Computed values

| compound | symmetry | functional | result |
|---|---|---|---|
| MgMnO3 ilmenite | - | r2SCAN+U | Mg-projected mean phonon frequency 328 1/cm; Mn-projected mean phonon frequency 351 1/cm; O-projected mean phonon frequency 486 1/cm |
| tetragonal CoCrWO6 | P42nm, no. 102 | r2SCAN+U | Co-projected mean phonon frequency 323 1/cm; Cr-projected mean phonon frequency 315 1/cm; W-projected mean phonon frequency 185 1/cm; O-projected mean phonon frequency 494 1/cm |
| CuCrP2S6 | P21/c | r2SCAN+rVV10 | Cu-projected mean phonon frequency 130 1/cm; Cr-projected mean phonon frequency 221 1/cm; P-projected mean phonon frequency 409 1/cm; S-projected mean phonon frequency 264 1/cm |
| triclinic CuTaO3F | P-1, no. 2 | r2SCAN | Cu-projected mean phonon frequency 210 1/cm; Ta-projected mean phonon frequency 191 1/cm; O-projected mean phonon frequency 472 1/cm; F-projected mean phonon frequency 298 1/cm |
| Zr9Co7In14 | Fm-3m | r2SCAN | Zr-projected mean phonon frequency 156 1/cm; Co-projected mean phonon frequency 181 1/cm; In-projected mean phonon frequency 112 1/cm |
| monoclinic K2Co3V2O8(OH)2 | C2/m, no. 12 | r2SCAN+U | K-projected mean phonon frequency 138 1/cm; Co-projected mean phonon frequency 200 1/cm; V-projected mean phonon frequency 413 1/cm; O-projected mean phonon frequency 426 1/cm; H-projected mean phonon frequency 1692 1/cm |
| cubic MnCr2Se2S2 | F-43m, no. 216 | r2SCAN | Mn-projected mean phonon frequency 172 1/cm; Cr-projected mean phonon frequency 229 1/cm; Se-projected mean phonon frequency 163 1/cm; S-projected mean phonon frequency 253 1/cm |
| pyrochlore holmium titanate | - | r2SCAN | Ho-projected mean phonon frequency 107 1/cm; Ti-projected mean phonon frequency 278 1/cm; O-projected mean phonon frequency 425 1/cm |
| orthorhombic Ga5As3Se3 | Pmm2, no. 25 | r2SCAN+rVV10 | Ga-projected mean phonon frequency 177 1/cm; As-projected mean phonon frequency 191 1/cm; Se-projected mean phonon frequency 147 1/cm |
| orthorhombic BiSbTe | Pnma, no. 62 | r2SCAN+rVV10 | mean vibrational frequency 87 1/cm; Debye temperature from the mean lattice vibrational frequency 167 K; width of the largest phonon bandgap 7 1/cm; zero-point energy (ZPE) 16.2 meV per atom; constant-volume specific heat (Cv, 298 K) 0.160 J/(g K) |
| FeGa | R-3m | r2SCAN | Fe-projected mean phonon frequency 198 1/cm; Ga-projected mean phonon frequency 153 1/cm |
| hexagonal BaPtTe | P63/mmc, no. 194 | r2SCAN+rVV10 | Ba-projected mean phonon frequency 86 1/cm; Pt-projected mean phonon frequency 70 1/cm; Te-projected mean phonon frequency 118 1/cm |
| monoclinic Co(VO)2(PO4)2 | P21/c, no. 14 | r2SCAN+U | Co-projected mean phonon frequency 208 1/cm; V-projected mean phonon frequency 345 1/cm; P-projected mean phonon frequency 644 1/cm; O-projected mean phonon frequency 503 1/cm |
| orthorhombic Na3Ca2TaO6 | Fddd, no. 70 | r2SCAN | Na-projected mean phonon frequency 203 1/cm; Ca-projected mean phonon frequency 256 1/cm; Ta-projected mean phonon frequency 174 1/cm; O-projected mean phonon frequency 413 1/cm |
| orthorhombic AgScTe2O8 | Cmmm, no. 65 | r2SCAN | mean vibrational frequency 347 1/cm; Debye temperature from the mean lattice vibrational frequency 666 K; width of the largest phonon bandgap 35 1/cm; zero-point energy (ZPE) 64.6 meV per atom; constant-volume specific heat (Cv, 298 K) 0.432 J/(g K) |
| 6R-calcium disilicide | R-3m, no. 166 | r2SCAN | Ca-projected mean phonon frequency 171 1/cm; Si-projected mean phonon frequency 283 1/cm |
| Fe5B3 | I4/mcm | r2SCAN | Fe-projected mean phonon frequency 247 1/cm; B-projected mean phonon frequency 522 1/cm |
| rhombohedral YScN2 | R-3m, no. 166 | r2SCAN | Y-projected mean phonon frequency 202 1/cm; Sc-projected mean phonon frequency 251 1/cm; N-projected mean phonon frequency 435 1/cm |
| orthorhombic Ba2MgSnS5 | Cmc21, no. 36 | r2SCAN+rVV10 | Ba-projected mean phonon frequency 91 1/cm; Mg-projected mean phonon frequency 217 1/cm; Sn-projected mean phonon frequency 140 1/cm; S-projected mean phonon frequency 212 1/cm |
| Cu2SiSe3 | Cc | r2SCAN | Cu-projected mean phonon frequency 120 1/cm; Si-projected mean phonon frequency 333 1/cm; Se-projected mean phonon frequency 162 1/cm |
| orthorhombic Mn(N2H4)(SO4) | Pccn, no. 56 | r2SCAN | Mn-projected mean phonon frequency 174 1/cm; N-projected mean phonon frequency 624 1/cm; H-projected mean phonon frequency 1807 1/cm; S-projected mean phonon frequency 678 1/cm; O-projected mean phonon frequency 490 1/cm |
| danburite (CaSi2B2O8) | - | r2SCAN | Ca-projected mean phonon frequency 192 1/cm; Si-projected mean phonon frequency 611 1/cm; B-projected mean phonon frequency 836 1/cm; O-projected mean phonon frequency 563 1/cm |
| monoclinic titanium pyroarsenate | P21/c, no. 14 | r2SCAN | Ti-projected mean phonon frequency 312 1/cm; As-projected mean phonon frequency 328 1/cm; O-projected mean phonon frequency 467 1/cm |
| K2MnS2 | Ibam | r2SCAN+rVV10 | K-projected mean phonon frequency 117 1/cm; Mn-projected mean phonon frequency 175 1/cm; S-projected mean phonon frequency 201 1/cm |
| monoclinic InSbS4 | P2/m, no. 10 | r2SCAN+rVV10 | In-projected mean phonon frequency 121 1/cm; Sb-projected mean phonon frequency 148 1/cm; S-projected mean phonon frequency 242 1/cm |
| tetragonal indium bismuthide | P4/nmm, no. 129 | r2SCAN+rVV10 | In-projected mean phonon frequency 86 1/cm; Bi-projected mean phonon frequency 62 1/cm |
| Rb2SnCl6 | Fm-3m | r2SCAN+rVV10 | Rb-projected mean phonon frequency 61 1/cm; Sn-projected mean phonon frequency 161 1/cm; Cl-projected mean phonon frequency 165 1/cm |
| hexagonal MoRu7 | P-6m2, no. 187 | r2SCAN | Mo-projected mean phonon frequency 192 1/cm; Ru-projected mean phonon frequency 193 1/cm |
| monoclinic Cr2TiTe4 | C2/m, no. 12 | r2SCAN+rVV10 | mean vibrational frequency 143 1/cm; Debye temperature from the mean lattice vibrational frequency 274 K; width of the largest phonon bandgap 36 1/cm; zero-point energy (ZPE) 26.6 meV per atom; constant-volume specific heat (Cv, 298 K) 0.252 J/(g K) |
| monoclinic La3Y13O24 | C2, no. 5 | r2SCAN | La-projected mean phonon frequency 151 1/cm; Y-projected mean phonon frequency 194 1/cm; O-projected mean phonon frequency 386 1/cm |
| KSmPdO3 | C2/m | r2SCAN | K-projected mean phonon frequency 139 1/cm; Sm-projected mean phonon frequency 132 1/cm; Pd-projected mean phonon frequency 197 1/cm; O-projected mean phonon frequency 386 1/cm |
| Sc2Ir | Fd-3m | r2SCAN | Sc-projected mean phonon frequency 197 1/cm; Ir-projected mean phonon frequency 86 1/cm |